Cr₂Mo₃V₂ [C2/m, monoclinic] by r2SCAN => electrons per atom (filled shells, V 3d) 3.8, band centre from the Fermi level (filled shells, V 3d) -1.78 eV, electrons per atom (filled shells, Mo 4d) 5.3, band centre from the Fermi level (filled shells, Mo 4d) -2.67 eV, electrons per atom (filled shells, Cr 3d) 5.1, band centre from the Fermi level (filled shells, Cr 3d) -2.02 eV
RbCuPaTe4 [P21/m] by r2SCAN+rVV10 => plasma frequency 2.07 eV, rms Fermi velocity 5.67 ×10⁵ m/s, resistivity times mean free path 67.5 ×10⁻¹⁶ Ω m², lowest plasma frequency 0.06 eV, highest plasma frequency 3.58 eV, resistivity times mean free path along best axis 22.5 ×10⁻¹⁶ Ω m²
ErLiS₂ [R3̄m, rhombohedral], holes by HSE06 => Seebeck coefficient at 900 K (doping 1e+18 per cm³) 717 μV/K, Seebeck coefficient at 900 K (doping 1e+19 per cm³) 519 μV/K, Seebeck coefficient at 900 K (doping 1e+20 per cm³) 323 μV/K, Seebeck coefficient at 900 K (doping 1e+21 per cm³) 152 μV/K
Hf₃Te₂ [I4/mmm, tetragonal] by r2SCAN => width of the hyperbolic range of photon energy 0.00 eV, chroma C* 3, lightness L* 68, redness a* -1, yellowness b* -3, least plasma energy over polarisations 1.40 eV
Ga4TiO8 [C2/m], Al on Ti's site, in the growth that favours it most by r2SCAN with HSE06 band edges (remark: further charges may be stable) => formation energy with Fermi level at valence band top (charge -1) 2.71 eV
film of chalcopyrite ZnSnSb₂ (110) on tetragonal CdZnTe₂ (100) [zincblende (110)] by r2SCAN+rVV10 with dielectric-dependent hybrid r2SCAN band edges (remark: not checked against measurements) => valence offset (film less substrate) 0.89 eV, conduction offset (film less substrate) -0.60 eV
Ta₅As₄ [I4/m, tetragonal] by r2SCAN => superconducting temperature at other mu star (0.10) 0.12 K, superconducting temperature at other mu star (0.16) 0.00 K
TiMg₃SrN₄ [Cm, monoclinic] by r2SCAN (remark: signs depend on the cell's orientation) => piezoelectric stress coefficient (e31) -0.10 C/m², piezoelectric stress coefficient (e32) 0.35 C/m², piezoelectric stress coefficient (e33) 0.39 C/m², piezoelectric stress coefficient (e35) 0.25 C/m²